Simulation summary

According to r2SCAN+rVV10, Cs₃Cr₄O₁₂ in R3 has a volume of the conventional unit cell (hexagonal axes, Z = 3) of 962.2 Å³.
According to DFT-r2SCAN, RaNiSi in Pnma has a volume of the conventional unit cell of 325.2 Å³ and a number of formula units Z of 4.
According to DFT (LDA), BeHgZnS₃ in P3m1 has a volume of the conventional unit cell (Z = 1) of 112.2 Å³ and a volume per atom of 18.70 Å³.
According to DFT-PBEsol, GaB3P3Sb in Cm has a volume of the conventional unit cell (Z = 2) of 239.7 Å³ and a volume per atom of 14.98 Å³.
According to SevenNet-l3i5+D3(BJ) (machine-learned potential), MgZn₂F₆ in P-31m has a volume of the conventional unit cell of 103.0 Å³ and a number of formula units Z of 1.
According to DFT-r2SCAN, YLiAu₄ in R3m has a volume of the conventional unit cell (hexagonal axes) of 328.5 Å³ and a number of atoms in the cell of 18.
According to DFT-PBEsol, In₂Se in R-3m has a volume of the conventional unit cell (hexagonal axes, Z = 6) of 472.8 Å³ and a volume per atom of 26.26 Å³.
According to DFT-r2SCAN, Hf₄PbC₃Bi in P2/m has a volume of the conventional unit cell (18 atoms) of 325.8 Å³.